Computed values

* B5N2P2As (Cm): DFT-HSE06 unit-cell volume (20 atoms) 188.3 Å³
* MoReSe4 (P-6m2): DFT (LDA) unit cell volume (6 atoms) 116.9 Å³
* InPb3Al8 (P-3m1): MACE-MPA-0 (machine-learned potential) cell volume 267.1 Å³, number of atoms in the cell 12
* TiNbAl6 (P4/mmm): DFT-PBEsol unit cell volume 124.7 Å³, number of formula units Z 1, volume per atom 15.58 Å³
* NiCuAl3 (P3m1): DFT-PBEsol conventional cell volume (5 atoms) 70.09 Å³
* WC-type vanadium nitride: DFT-PBEsol cell volume 16.68 Å³, number of atoms in the cell 2
* famatinite Cu3SbS4: DFT-PBEsol unit-cell volume 303.8 Å³, number of formula units Z 2
* TlBe2(BO3)F2 (R32): DFT-r2SCAN cell volume (hexagonal axes) 335.6 Å³, number of formula units Z 3, volume per atom 12.43 Å³
* Tl3TeBr (C2/m): DFT-r2SCAN cell volume (Z = 4) 740.7 Å³
* LaTa2NbN6 (Pnma): DFT-r2SCAN volume of the conventional unit cell (Z = 4) 531.6 Å³, volume per atom 13.29 Å³
* CaTh3CN3 (Pm-3m): HSEsol cell volume (Z = 1) 136.2 Å³, volume per atom 17.02 Å³
* Rb2Cd2Si2O7 (C2/c): r2SCAN+rVV10 cell volume V 878.8 Å³, number of formula units Z 4, volume per atom 16.90 Å³